DFT results

Task: estimate the r2SCAN result for tetragonal Ca2Cu4AuAs3 (No. 115).
Answer: L* 72, a* coordinate in CIELAB color space 6, b* value 6 and chroma (C*_ab) 9

Q: What does HSE06 give for La2PdNiSn2 (P-6m2)?
A: The cell volume per atom is 24 Å^3/atom.

Task: estimate the r2SCAN result for B2 TiRh (Pm-3m).
Answer: nearest-neighbour Ti–Rh distance 2.68 angstrom

Q: What does r2SCAN+U give for LaCuZnFeO6 (Pc)?
A: The total magnetic moment per atom is 0.0 μB per atom.

Q: What does HSE06 give for triclinic C14H18CuN4O14 (No. 2)?
A: The calculated energy band gap is 4.4 eV.

Task: estimate the HSE06 result for rhombohedral K3NaU3S8 (No. 166).
Answer: calculated energy band gap 2.3 eV

Q: What does r2SCAN+U give for monoclinic NaCrF4 (No. 14)?
A: The mean force-constant self-term for Na is 57 N/m, the mean force-constant self-term for Cr is 456 N/m and the mean force-constant self-term for F is 139 N/m.

Q: What does PBEsol give for tetragonal MgNa2SnSe4 (No. 82)?
A: The directionally averaged hole effective mass (harmonic mean) is 0.543 m_0.

Q: What does r2SCAN give for orthorhombic Zr2Zn2Al (No. 65)?
A: The volumetric mass density is 6.34 g cm⁻³, the formation energy with respect to competing phases is 20 meV/atom, the atomization energy per atom is 4.01 eV atom⁻¹ and the total DOS at the Fermi energy is 0.43 per eV per atom.

Task: estimate the r2SCAN+rVV10 shifted to the HSE06 gap result for monoclinic LaPuBr5 (No. 11).
Answer: calculated absorption threshold measured from the band-gap energy 0.02 eV, energy at which direct absorption first reaches 10 per micrometre 0.76 eV, direct absorption coefficient at 589 nm 5.0 per μm and theoretical maximum power conversion efficiency of a 0.5 μm thick solar cell from direct absorption 20.7 %

Q: What does r2SCAN+U give for ZnMn2O4 (Cm)?
A: The shear modulus μ is 58.9 GPa, the Young's modulus (Y) is 159 GPa, the Poisson's ratio σ is 0.35, the volumetric mass density is 5.26 g cm⁻³, the incompressibility K is 171 GPa and the elastic anisotropy (universal index) is 0.77.
As measured, ZnMn2O4 (I41/amd) has a bulk modulus of 197 GPa. As measured, ZnMn2O4 (hetaerolite, tetragonal, I41/amd) has a density of 5.18 g/cm³ (specific gravity of mineral).

Task: estimate the r2SCAN+U result for triclinic Fe3TiV2(PO4)6 (No. 1).
Answer: E_hull 45 meV/atom and volumetric mass density 3.41 g cm⁻³

Q: What does r2SCAN give for Y3Mg3Ag2Au (P-62m)?
A: The ρ × λ (worst axis) is 24.6 ×10⁻¹⁶ Ω m².

Q: What does r2SCAN give for monoclinic KAl9O14 (No. 14)?
A: The electron effective mass m* is 0.44 m_0.

Q: What does r2SCAN+rVV10 give for monoclinic CuPuGeTe3 (No. 11)?
A: The cell volume per atom is 27 Å^3/atom.

Q: What does r2SCAN give for monoclinic CaVO(AsO4) (No. 4)?
A: The ⟨q_Bader⟩(Ca) is 1.66 e, the ⟨q_Bader⟩(V) is 1.90 e, the ⟨q_Bader⟩(As) is 2.81 e and the ⟨q_Bader⟩(O) is -1.27 e.